Simulation summary

Compound, Space group, System, Functional, Remark, Result
NaCl-type thulium phosphide, -, n-type carriers, r²SCAN with spin–orbit coupling, "The undoped crystal's own electrons and holes change the coefficient by 10 μV/K or more up to 10²⁰ per cm³ at 300 K, up to 10²¹ at 600 K and up to 10²¹ at 900 K, and the second set's often at heavier doping and lower temperature too. Those values hang on the overlap, and on giving electrons and holes the same relaxation time. r2SCAN can close a real gap. In the DFT code and without spin-orbit coupling, HSE06 gives these bands no gap", "Seebeck coefficient (1e+18 cm⁻³ doping, 600 K) -9 μV K⁻¹; Seebeck coefficient (1e+19 cm⁻³ doping, 600 K) -10 μV K⁻¹; Seebeck coefficient (1e+20 cm⁻³ doping, 600 K) -12 μV K⁻¹; Seebeck coefficient (1e+21 cm⁻³ doping, 600 K) -25 μV K⁻¹"
HfIn2, P4/mmm, "neutral Hf vacancy, 24-atom cell", r²SCAN+D3(BJ), -, density of states N(E) averaged over approximately EF ± 0.4 eV 0.673 states/eV per atom
"Hf–Ti–La–Si–O glass (14.4 at.% Hf, 12 at.% Ti, 6.2 at.% La, 1.7 at.% Si and 65.6 at.% O)", -, -, r²SCAN+rVV10, a learned potential made the glass, electronic dielectric constant 4.50; total static dielectric constant 23.1
monoclinic Au-Sn compound Au₉Sn, C2/m, -, r2SCAN meta-GGA, -, imaginary dielectric function ε2 (interband only) at 0.5 eV 125; imaginary dielectric function ε2 (interband only) at 0.75 eV 48; imaginary dielectric function ε2 (interband only) at 1 eV 31; imaginary dielectric function ε2 (interband only) at 1.25 eV 23; imaginary dielectric function ε2 (interband only) at 1.5 eV 15; imaginary dielectric function ε2 (interband only) at 2 eV 7.2